Computed values

We ran DFT-PBEsol on a vanadium-on-Fe substitution (next to 4 Al and 4 Fe) in D03 Fe3Al (1 in 24) (remark: doubtful) and found that its lattice constant a is 5.668 Å, its doped-site bond distance d_avg, averaged over the 8 nearest neighbours is 2.490 Å and its ΔV/V (per-atom volumes) is 0.364 %.